DFT results

DFT-HSE06 predicts that a neutral Fe antisite on the C site (Fe_C) in monoclinic YScFe2CGe2 (Cm, no. 8) (supercell of 28 atoms) has a density of states within about 0.4 eV of the Fermi level of 0.363 states/eV per atom.
DFT-r2SCAN gives trigonal Ti8Sn4ON3 (P-3m1, no. 164) a states at Fermi level with spin-orbit coupling of 0.77 per eV per atom.
DFT-r2SCAN predicts that L21 Fe2HfSi has a cohesive energy with spin-orbit coupling of 5.30 eV/atom.
r²SCAN+U+rVV10 gives CrRhCl6 (C2) a mean Bader charge (Cr) of 1.65 e, a mean Bader charge (Rh) of 1.01 e and a mean Bader charge (Cl) of -0.44 e.
BEEF-vdW gives Sr2LaNbO6 (C2/m) an energy of formation of -3.12 eV per atom.
r²SCAN+rVV10 gives triclinic CuTeSe3 (P-1, no. 2) an electrons per atom (filled shells, Se 4p) of 4.4 and a band centre from the Fermi level (filled shells, Se 4p) of -3.31 eV.
DFT-r2SCAN predicts that rhombohedral ordered Cr2Se1.5S1.5 (R3, no. 146) has a bulk over shear modulus of 1.36, a longitudinal sound speed of 5.24 km/s, a transverse sound speed of 3.19 km/s, a mean sound speed of 3.53 km/s, a Debye temperature of 396 K and a minimum lattice thermal conductivity of 0.92 W/(m K).
DFT-r2SCAN gives tetragonal Mg5Zn4Ga (P4/mmm, no. 123) (remark: metallic, and in good metals electrons carry most of the heat) a bulk over shear modulus of 2.59, a longitudinal sound speed of 4.48 km/s, a transverse sound speed of 2.26 km/s, a mean sound speed of 2.54 km/s, a Debye temperature of 290 K and a minimum lattice thermal conductivity of 0.74 W/(m K).
DFT-r2SCAN predicts that Co5Ag3 (Pmm2) has a net moment of 1.19 μB per atom.
DFT-r2SCAN predicts that AuNbSe2 (P63/mmc) has a field gradient Vzz (Nb) of -6.03 ×10²¹ V/m², a field gradient's asymmetry (Nb) of 0.00, a quadrupole coupling size (Nb) of 46.7 MHz, a highest NQR line (Nb) of 7.78 MHz, a field gradient Vzz (Se) of 12.2 ×10²¹ V/m² and a field gradient's asymmetry (Se) of 0.00.
vdW-DF3-opt2 gives SrAu2B2 (Fddd) (on the lattice of SrIr2B2) a density of states within about 0.2 eV of the Fermi level of 0.355 states/eV per atom.
r²SCAN with HSE06 band edges predicts that the N self-interstitial (N_i) in tetragonal BaZrN2 (P4/nmm, no. 129) (remark: further charges may be stable) has a transition level below conduction band (+2/+1) of 1.91 eV, a transition level above valence band (+1/0) of 1.14 eV, a transition level below conduction band (+1/0) of 0.93 eV, a transition level above valence band (0/-1) of 1.29 eV and a transition level below conduction band (0/-1) of 0.78 eV.
In the lab, Sr(NO3)2 (Pa-3) shows a C44 of 15.9 GPa (cubic, single crystal, 293 K). HSE06+D3 gives Sr(NO3)2 (Pa-3) an elastic constant C33 of 47.1 GPa, an elastic constant C44 of 18.4 GPa and an elastic constant C66 of 18.4 GPa.
r²SCAN+rVV10 gives AlPoAt (P21/c) a mean Bader charge (Al) of 1.82 e, a mean Bader charge (Po) of -1.15 e and a mean Bader charge (At) of -0.68 e.
When GeO2 (phase not stated) is measured, the density is 4.25 g/cm³. DFT-r2SCAN predicts that orthorhombic GeO2 (Pbca, no. 61) has a density of 5.967 g/cm³, a mean distance to the nearest neighbour of 1.874 Å, a lattice constant a of 4.993 Å, a lattice constant b of 8.802 Å, a lattice constant c of 5.300 Å and a mean distance from the Ge site to its 6 nearest neighbours of 1.891 Å.
DFT-r2SCAN gives cubic HfFeIr6 (Fm-3m, no. 225) (remark: not the ground state) an energy of formation of -0.41 eV per atom.